| crystal | symmetry | functional | remark | result |
|---|---|---|---|---|
| AgPS3 | Immm | DFT-PBEsol | doubtful: it relaxed to a cell whose proportions differ from the given one's by over 8% | unit cell volume (20 atoms) 466.5 Å³; volume per atom 23.33 Å³ |
| Ba2YInO5 | Ima2 | DFT-r2SCAN | - | unit cell volume (Z = 4) 645.8 Å³ |